- In3AlN3P (space group Cm): PBEsol volume of the unit cell 257.5 Å³, number of formula units Z 2
- tin(IV) oxide (SnO2) (space group P2_1): HISS (remark: doubtful) volume of the unit cell 290.5 Å³, number of atoms in the cell 12
- Aurivillius-phase strontium bismuth tantalum oxide (space group Cmc2_1): r2SCAN volume of the unit cell (56 atoms) 775.6 Å³
- cubic GeTe (space group Fm-3m): PBEsol volume of the unit cell 204.8 Å³, number of formula units Z 4
- Al1 Cu2 O4 Sc1 (space group C2/m): PBEsol+U volume of the unit cell 179.4 Å³, number of formula units Z 2
- pyrite-type silicon diphosphide (space group Pa-3): r²SCAN-L volume of the unit cell (Z = 4) 187.6 Å³, volume per atom 15.63 Å³
- NbVS3Te (space group P3m1): LDA volume of the unit cell 112.6 Å³, number of formula units Z 1, volume per atom 18.76 Å³
- Ba2 Ca1 S1 Se3 Sr1 (space group P1): PET-MAD-S 1.6 (machine-learned potential) volume of the unit cell 503.8 Å³, number of formula units Z 2
- barium aluminum tantalate (Ba2AlTaO6) (space group Fm-3m): PBEsol volume of the unit cell 500.7 Å³, number of atoms in the cell 40, volume per atom 12.52 Å³
- Ba2 Nb1 O6 Sn1 (space group P4/mmm): PBE volume of the unit cell 149.5 Å³, number of atoms in the cell 10
- Sb2 Se7 V1 (space group P-1): r²SCAN+rVV10 volume of the unit cell (Z = 2) 529.0 Å³
- Ta3WC4 (space group C2/m): r2SCAN volume of the unit cell 175.2 Å³, number of formula units Z 2, volume per atom 10.95 Å³
- ilmenite-type sodium manganese trichloride: r²SCAN+rVV10 volume of the unit cell (hexagonal axes) 680.4 Å³, number of formula units Z 6, volume per atom 22.68 Å³
- tetragonal BaPbO3 (space group I4/mcm): rev-vdW-DF2 volume of the unit cell (20 atoms) 333.3 Å³
- Cd2SnO4 (space group Pbam): PET-OMAD-S (machine-learned potential) volume of the unit cell (14 atoms) 177.6 Å³
- Cd1 Ga1 S1 Sb1 (space group R3m): LDA volume of the unit cell (hexagonal axes) 308.9 Å³, number of atoms in the cell 12